Computed values

intermetallic CoAgCu₃ (R3m); EAM (force field); unit cell volume (hexagonal axes) 196.3 Å³; number of atoms in the cell 15; volume per atom 13.08 Å³
ZnHg₃Se₄ (zinc mercury selenide) (P4̄3m); r²SCAN; unit cell volume (8 atoms) 221.6 Å³
ZrTiZnGa (I-4m2); MS1; unit cell volume (Z = 2) 135.3 Å³; volume per atom 16.91 Å³
SbPTe₃ (C2/m); rev-vdW-DF2; unit cell volume (Z = 4) 599.4 Å³; volume per atom 29.97 Å³
Ge₄OS₃ (Pm); LDA; unit cell volume 144.0 Å³; number of formula units Z 1
B₃GaSb₄ (P3m1); LDA; unit cell volume 158.2 Å³; number of atoms in the cell 8
CuCr5S8 (Cm); r²SCAN; unit cell volume (28 atoms) 474.6 Å³
Heusler Co₂TiSi; PBE0; unit cell volume (16 atoms) 188.0 Å³
silver fluoride (P6₃/mmc); PET-OMAD-S (machine-learned potential); unit cell volume 54.37 Å³; number of atoms in the cell 4
Hf₃ZrSe₈ (hafnium zirconium selenide) (C2/m); r²SCAN+D3(BJ); unit cell volume 604.6 Å³; number of atoms in the cell 24
CeOTe (F-43m); PBE; unit cell volume (Z = 4) 305.6 Å³
4Hb-tantalum disulfide (P6₃/mmc); rVV10; unit cell volume 237.0 Å³; number of formula units Z 4